Simulation summary

Calculations on La2NiRh4Sn3 [No. 115] with r2SCAN meta-GGA yield a saturation magnetisation μ_0M_s of 0.036 T and a spin polarization at the Fermi level of -17 %.
With r2SCAN meta-GGA, we obtain for KCu(CO3)2 [No. 148] a saturation magnetisation μ_0M_s of 0.20 T.
Calculations on SrCr2(P2O7)2 [No. 2] with r2SCAN+U yield a saturation magnetisation μ_0M_s of 0.28 T.
Calculations on Tl2Cu(SeO4)2·6H2O Tutton's salt with r2SCAN+U yield a saturation magnetisation μ_0M_s of 0.033 T.